Computed values

Q: What does DFT (PBEsol) give for Na2LiAgBe4Sb4 (space group C2/m)?
A: The average distance between Li and its 6 nearest neighbours is 2.690 angstrom and the average distance between Ag and its 6 nearest neighbours is 2.644 angstrom.